r²SCAN+U run on hexagonal barium cuprate (P63/mmc) finished: E_above_hull = 213 meV per atom, crystal density = 4.40 g/cc
r²SCAN+rVV10 run on monoclinic K2 Mg1 Se4 Zn2 (C2/m) finished: E_above_hull = 0.0 meV per atom, cohesive energy of the solid = 3.18 eV atom⁻¹, crystal density = 4.12 g/cc
r²SCAN+rVV10 run on UHCl6 (P-1) finished: E_above_hull = 14 meV per atom, cohesive energy of the solid = 3.65 eV atom⁻¹, crystal density = 3.62 g/cc, DFT+SOC formation energy = -1.636 eV atom⁻¹
r²SCAN+rVV10 run on C12H18O2S (C2) finished: E_above_hull = 137 meV per atom, cohesive energy of the solid = 4.54 eV atom⁻¹, crystal density = 1.28 g/cc
r²SCAN+U run on double perovskite Nd2NiMnO6 (remark: 4f levels left out) finished: E_above_hull = 0.0 meV per atom, crystal density = 7.23 g/cc, total moment (4f moments not included) = 5 μB per formula unit
r²SCAN run on YGa2BO6 (C2/c) finished: E_above_hull = 83 meV per atom, cohesive energy of the solid = 5.95 eV atom⁻¹, crystal density = 4.87 g/cc
r²SCAN+rVV10 run on tetragonal Br4 Cs1 Ge1 Rb1 (I4mm) finished: E_above_hull = 25 meV per atom, cohesive energy of the solid = 3.08 eV atom⁻¹, crystal density = 3.93 g/cc
r²SCAN run on orthorhombic Ca7 N6 Ti1 (Ibam) finished: E_above_hull = 27 meV per atom, cohesive energy of the solid = 4.61 eV atom⁻¹, crystal density = 2.99 g/cc
r²SCAN+rVV10 run on Mg3(TeO3)2Cl2 (C2/m) finished: E_above_hull = 39 meV per atom, cohesive energy of the solid = 4.32 eV atom⁻¹, crystal density = 3.71 g/cc, DFT+SOC formation energy = -1.994 eV atom⁻¹
r²SCAN+rVV10 run on triclinic Ba2 S5 Te2 (P-1) finished: E_above_hull = 82 meV per atom, cohesive energy of the solid = 3.86 eV atom⁻¹, crystal density = 4.23 g/cc, DFT+SOC formation energy = -1.094 eV atom⁻¹
r²SCAN+rVV10 run on monoclinic C17H16O3 (Pc) finished: E_above_hull = 189 meV per atom, cohesive energy of the solid = 5.08 eV atom⁻¹, crystal density = 1.41 g/cc
r²SCAN+rVV10 run on monoclinic Cl3 Cs1 In1 Tl1 (C2/m) finished: E_above_hull = 82 meV per atom, cohesive energy of the solid = 3.10 eV atom⁻¹, crystal density = 4.62 g/cc, DFT+SOC formation energy = -1.447 eV atom⁻¹
r²SCAN run on orthorhombic Ag1 F8 Li2 Rh1 (Cmmm) finished: E_above_hull = 31 meV per atom, cohesive energy of the solid = 3.66 eV atom⁻¹, crystal density = 4.39 g/cc
r²SCAN run on orthorhombic Cd1 K2 O4 Si1 (Pca21) finished: E_above_hull = 1 meV per atom, cohesive energy of the solid = 4.57 eV atom⁻¹, crystal density = 3.73 g/cc
r²SCAN+rVV10 run on monoclinic Br4 Cs1 I1 (C2/c) finished: E_above_hull = 0.0 meV per atom, cohesive energy of the solid = 2.14 eV atom⁻¹, crystal density = 4.28 g/cc, DFT+SOC formation energy = -0.780 eV atom⁻¹
r²SCAN+U run on Na2Fe3F8 (C2/m) finished: E_above_hull = 33 meV per atom, crystal density = 3.44 g/cc
r²SCAN+rVV10 run on monoclinic Al1 At1 Br6 (P21) finished: E_above_hull = 0.0 meV per atom, crystal density = 4.36 g/cc, DFT+SOC formation energy = -0.730 eV atom⁻¹
r²SCAN run on orthorhombic YCmZr2O7 (Imma) finished: E_above_hull = 29 meV per atom, cohesive energy of the solid = 7.28 eV atom⁻¹, crystal density = 7.06 g/cc, total magnetic moment = 0.00 μB per formula unit, DFT+SOC formation energy = -3.711 eV atom⁻¹
r²SCAN+rVV10 run on triclinic C12H19N3O2 (P-1) finished: E_above_hull = 118 meV per atom, cohesive energy of the solid = 4.60 eV atom⁻¹, crystal density = 1.35 g/cc
r²SCAN+rVV10 run on triclinic C10H18O3 (P-1) finished: E_above_hull = 88 meV per atom, cohesive energy of the solid = 4.46 eV atom⁻¹, crystal density = 1.30 g/cc
r²SCAN+rVV10 run on cubic Cl6 Na1 Pu1 (Fm-3m) finished: E_above_hull = 140 meV per atom, cohesive energy of the solid = 3.36 eV atom⁻¹, crystal density = 2.73 g/cc, DFT+SOC formation energy = -1.817 eV atom⁻¹
r²SCAN run on monoclinic Ca3 Mg1 P6 Pa2 (C2/m) finished: E_above_hull = 30 meV per atom, cohesive energy of the solid = 4.76 eV atom⁻¹, crystal density = 4.68 g/cc, DFT+SOC formation energy = -1.357 eV atom⁻¹
r²SCAN+rVV10 run on orthorhombic Pa1 Pt1 Rb1 S3 (Cmcm) finished: E_above_hull = 10 meV per atom, cohesive energy of the solid = 5.35 eV atom⁻¹, crystal density = 6.97 g/cc, DFT+SOC formation energy = -1.503 eV atom⁻¹
r²SCAN run on orthorhombic I2 O4 Pb3 Te1 (Amm2) finished: E_above_hull = 0.0 meV per atom, cohesive energy of the solid = 3.60 eV atom⁻¹, crystal density = 7.79 g/cc, DFT+SOC formation energy = -1.041 eV atom⁻¹; vs expt.: I2 O4 Pb3 Te1 (tetragonal): density = 7.73 g/cm³ (powder, X-ray density)